At the r²SCAN level, BaSiN2 (space group I-42d, tetragonal) shows a unit cell volume (Z = 4) of 231.0 Å³.

At the HSE level, KInSe2 (space group Fdd2) shows a unit cell volume of 1056 Å³ and a number of atoms in the cell of 32.